Mo₇Tl₂O₂₂ [C2/c] by r2SCAN shifted to the HSE06 gap -> refractive index n (λ → ∞) 2.19, electronic contribution to the dielectric constant 4.80, real part of the complex refractive index at 589 nm 2.28, long-wavelength Δn 0.093, birefringence Δn at 589 nm 0.104, ν_d 19
ZrMn₂F₈ [C2/m] by r2SCAN+U shifted to the HSE06 gap -> refractive index n (λ → ∞) 1.53, electronic contribution to the dielectric constant 2.35, real part of the complex refractive index at 589 nm 1.55, long-wavelength Δn 0.027, birefringence Δn at 589 nm 0.029, ν_d 65